Simulation summary

Calculations on tetragonal AlSbO₄ (#109) with r2SCAN meta-GGA yield an upper limit of the energy barrier to polarisation reversal of 343 meV atom⁻¹, a polar well depth ΔE per atom (upper bound) of 244 meV atom⁻¹, an upper bound on the ideal switching field of 133 MV/cm and an energy of the nonpolar reference structure relative to the polar phase of 244 meV atom⁻¹.